{"formula": "B2 AlCo", "sg": "Pm-3m", "xc": "PBE", "unit-cell volume (Z = 1) [Å³]": 23.17}
{"formula": "Pb3STe2", "sg": "P-3m1", "xc": "PBEsol", "unit-cell volume (6 atoms) [Å³]": 183.9}
{"formula": "ZnSiO3", "sg": "R3c", "xc": "rigid-ion Morse (force field)", "volume of the conventional unit cell (hexagonal axes, Z = 6) [Å³]": 265.6, "volume per atom [Å³]": 8.852}
{"formula": "Nb4ZrN5", "sg": "R-3m", "xc": "PET-OMat-S (machine-learned potential)", "unit cell volume (hexagonal axes) [Å³]": 337.7, "number of atoms in the cell": 30}
{"formula": "Ga2AlN3", "sg": "P3m1", "xc": "LDA", "unit cell volume (Z = 1) [Å³]": 66.64}
{"formula": "double perovskite Cs2AgTlCl6", "xc": "r2SCAN+SOC", "volume of the unit cell (40 atoms) [Å³]": 1191}
{"formula": "Ti2Co3NiSiGe3", "sg": "P1", "xc": "r²SCAN", "unit cell volume (Z = 1) [Å³]": 134.3}
{"formula": "ScRh2B3", "sg": "Cmcm", "xc": "r²SCAN", "unit cell volume (Z = 4) [Å³]": 256.3}
{"formula": "SnSiS2Se2", "sg": "P-1", "xc": "rev-vdW-DF2", "unit cell volume [Å³]": 136.7, "number of atoms in the cell": 6}
{"formula": "Ba3SiO5", "sg": "I4/mcm", "xc": "r²SCAN", "unit cell volume (Z = 4) [Å³]": 600.5, "volume per atom [Å³]": 16.68}
{"formula": "Cu2HgPbS4", "sg": "I-42m", "xc": "optB86b-vdW", "cell volume V [Å³]": 358.9, "number of formula units Z": 2, "volume per atom [Å³]": 22.43}
{"formula": "TiPtAl2", "sg": "P3m1", "xc": "PBEsol", "volume of the unit cell (Z = 1) [Å³]": 62.02}
{"formula": "Cd4Bi2O", "sg": "I4/mmm", "xc": "PBEsol", "cell volume [Å³]": 325.5, "number of atoms in the cell": 14, "volume per atom [Å³]": 23.25}
{"formula": "LiMg", "sg": "R-3m", "xc": "PET-MAD-S 1.6 (machine-learned potential)", "cell volume (hexagonal axes, Z = 3) [Å³]": 125.9}
{"formula": "Cs2KSnF8", "sg": "P2/m", "xc": "r²SCAN", "volume of the conventional unit cell (12 atoms) [Å³]": 254.2}
{"formula": "2H-TaS2", "sg": "P63/mmc", "xc": "PBE+D3(BJ)", "volume of the conventional unit cell [Å³]": 110.6, "number of formula units Z": 2}
{"formula": "Ti6TlSb", "sg": "Amm2", "xc": "r²SCAN", "volume of the conventional unit cell (16 atoms) [Å³]": 289.3, "volume per atom [Å³]": 18.08}
{"formula": "V2Se9", "sg": "C2/c", "xc": "r2SCAN+rVV10", "conventional cell volume [Å³]": 1083, "number of atoms in the cell": 44}
{"formula": "ScBi2SbS6", "sg": "P1", "xc": "r²SCAN", "unit cell volume (20 atoms) [Å³]": 529.4}
{"formula": "BaPt4Al", "sg": "F-43m", "xc": "HSE06", "unit cell volume (Z = 4) [Å³]": 456.2}
{"formula": "TiSn2Pt2Se10", "sg": "P3m1", "xc": "r2SCAN+rVV10", "volume of the unit cell (Z = 1) [Å³]": 352.3}
{"formula": "CmSi62P", "sg": "R3m", "xc": "r²SCAN", "volume of the unit cell (hexagonal axes, 192 atoms) [Å³]": 3928, "volume per atom [Å³]": 20.46}
{"formula": "LuOI", "sg": "P4/nmm", "xc": "BEEF-vdW", "unit cell volume [Å³]": 149.8, "number of atoms in the cell": 6}
{"formula": "AgInS2", "sg": "R-3m", "xc": "r²SCAN", "conventional cell volume (hexagonal axes, Z = 3) [Å³]": 239.4}